Within r²SCAN, 119Sn Mössbauer spectroscopy of Mg2Sn5 (Pmmn) is found to have an average Mössbauer isomer shift (IS) referenced to CaSnO3 or SnO2 of 2.55 mm/s.